[PBEsol+DMFT] TiNbCN (space group R3m), at 7.5 GPa: electronic heat capacity coefficient γ = 3.396 mJ/(mol K²)